{"formula": "RhScSb", "sg": "F-43m", "xc": "r²SCAN", "net magnetization [μB per atom]": 0.00}
{"formula": "TiScB4", "sg": "P6/mmm", "xc": "r²SCAN", "average volume per atom [Å³ per atom]": 9.2}
{"formula": "MoSr2Na2O6", "sg": "C2/m", "xc": "r²SCAN", "average volume per atom [Å³ per atom]": 15.9}
{"formula": "In2Ni4LaCa2", "sg": "C2/m", "xc": "r²SCAN", "main component Vzz of the EFG tensor at Ca [×10²¹ V/m²]": 1.58, "asymmetry parameter η of the Ca EFG tensor": 1, "magnitude of e²qQ/h at the Ca site [MHz]": 1.56, "max. NQR freq. (Ca) [MHz]": 0.298, "main component Vzz of the EFG tensor at La [×10²¹ V/m²]": -5.64, "asymmetry parameter η of the La EFG tensor": 0.41}
{"formula": "RbNaBr2", "sg": "R-3m", "xc": "HSE06", "calculated electronic band gap [eV]": 5.36}
{"formula": "RbLiGa2S4", "sg": "I-4", "xc": "r²SCAN", "remark": "without LO-TO splitting", "highest optical phonon frequency at Γ [1/cm]": 366}
{"formula": "NpScLi2Se4", "sg": "P2/m", "xc": "r²SCAN", "Sc–Se nearest-neighbor distance [Å]": 2.74, "Li–Se nearest-neighbor distance [Å]": 2.76, "Np–Se nearest-neighbor distance [Å]": 2.90}
{"formula": "IrRh3Al12", "sg": "Imm2", "xc": "SCAN+rVV10", "calculated electronic band gap [eV]": 0.00}
{"formula": "LaTeCl", "sg": "Pnma", "xc": "evGW0@r2SCAN", "calculated minimum direct band gap [eV]": 2.324}
{"formula": "C10H18OS4", "sg": "P21", "xc": "r2SCAN+rVV10 shifted to the HSE06 gap", "static refractive index n(0)": 1.73, "electronic contribution to the dielectric constant": 3.01, "refractive index at a wavelength of 589 nm": 1.76, "long-wavelength Δn": 0.085, "birefringence at a wavelength of 589 nm": 0.090, "V-number": 42}
{"formula": "chalcopyrite CdSiSb2", "case": "p-type conduction", "xc": "r2SCAN with spin–orbit coupling", "remark": "The undoped crystal's own electrons and holes change the coefficient by 10 μV/K or more up to 10¹⁹ per cm³ at 900 K, and the second set's often at heavier doping and lower temperature too. Those values hang on the gap, and on giving electrons and holes the same relaxation time. r2SCAN usually makes a gap too narrow. HSE06 gives these bands a gap of 0.84 eV", "maximum S²σ/τ at 300 K for abs(S) ≥ 100 μV/K [×10¹⁰ W/(m K² s)]": 3.9, "maximum S²σ/τ at 600 K for abs(S) ≥ 100 μV/K [×10¹⁰ W/(m K² s)]": 16}
{"formula": "Ti8C3N2", "sg": "C2/m", "case": "(110) surface, 10.2 Å film", "xc": "PBEsol", "density of states within about 0.2 eV of the Fermi energy [states/eV per atom]": 0.843}